When Ca10V3O12(PO4)3F2 (space group #174) is calculated with r²SCAN, the unit cell volume (42 atoms) is 546.4 Å³.

When GeSi2O6 (space group #5) is calculated with MACE-MPA-0 (machine-learned potential), the conventional cell volume (18 atoms) is 244.8 Å³.